Simulation summary

formula; symmetry; system; functional; CBM depth below vacuum [eV]
ordered Mg0.4Cd0.6S0.6Se0.4; #44; (1 0 0) surface plane, 4.2 Å film; HSE06; 3.2
Cu2HfTe3; #12; (4 0 -1) surface plane, Te termination above Cu, from the bulk band edges; r²SCAN; 4.3
Mn2O(BO3); P21/c; (12-1) surface, ending in O over O, O and 2 O, from the bulk band edges; r²SCAN+U; 4.0
AgBiSTe; P4/nmm; (100) surface, 9.4 Å film; r²SCAN; 4.5
TaMoSe3Te; #8; nanosheet, 1 layer; r²SCAN+D3(BJ); 5.1
Sr6HfO8; #225; (1 0 0) surface plane, Sr2HfO4 termination above O, from the bulk band edges; r²SCAN; 0.5
chalcopyrite ZnSnN2; #122; (1 0 1) surface plane, a half-occupied layer of N termination above Zn, N and Sn, from the bulk band edges; HSE06; 5.2
orthorhombic Sr2Ge; #62; (1 0 1) surface plane, Sr termination above SrGe, from the bulk band edges; HSE06; 1.7